Compound	Symmetry	Case	Functional	Remark	Result
ZnPd$_2$PtO$_6$	Cmmm, No. 65	holes	r²SCAN + spin-orbit coupling	The undoped crystal's own electrons and holes change the coefficient by 10 μV/K or more up to 10²⁰ per cm³ at 300 K, up to 10²¹ at 600 K and up to 10²¹ at 900 K, and the second set's often at heavier doping and lower temperature too. Those values hang on the overlap, and on giving electrons and holes the same relaxation time. r2SCAN can close a real gap	thermoelectric power (TEP) at 600 K with doping of 1e+18 per cubic centimetre 77 μV/K; thermoelectric power (TEP) at 600 K with doping of 1e+19 per cubic centimetre 79 μV/K; thermoelectric power (TEP) at 600 K with doping of 1e+20 per cubic centimetre 97 μV/K; thermoelectric power (TEP) at 600 K with doping of 1e+21 per cubic centimetre 99 μV/K
MgIn2Se4	R-3m	holes	r²SCAN + spin-orbit coupling	The undoped crystal's own electrons and holes change the coefficient by 10 μV/K or more up to 10¹⁹ per cm³ at 900 K, and the second set's often at heavier doping and lower temperature too. Those values, of which some even have their sign reversed, hang on the gap, and on giving electrons and holes the same relaxation time. r2SCAN usually makes a gap too narrow. HSE06 gives these bands a gap of 1.17 eV	thermoelectric power (TEP) at 600 K with doping of 1e+18 per cubic centimetre 661 μV/K; thermoelectric power (TEP) at 600 K with doping of 1e+19 per cubic centimetre 472 μV/K; thermoelectric power (TEP) at 600 K with doping of 1e+20 per cubic centimetre 285 μV/K; thermoelectric power (TEP) at 600 K with doping of 1e+21 per cubic centimetre 142 μV/K
ZnInGaTe2Se2	P1	electrons	r²SCAN + spin-orbit coupling	-	thermoelectric power (TEP) at 600 K with doping of 1e+18 per cubic centimetre -379 μV/K; thermoelectric power (TEP) at 600 K with doping of 1e+19 per cubic centimetre -204 μV/K; thermoelectric power (TEP) at 600 K with doping of 1e+20 per cubic centimetre -113 μV/K
KMgPO$_4$·H$_2$O	Pmn2$_1$, No. 31	electrons	r²SCAN + spin-orbit coupling	-	thermoelectric power (TEP) at 600 K with doping of 1e+18 per cubic centimetre -488 μV/K; thermoelectric power (TEP) at 600 K with doping of 1e+19 per cubic centimetre -293 μV/K; thermoelectric power (TEP) at 600 K with doping of 1e+20 per cubic centimetre -120 μV/K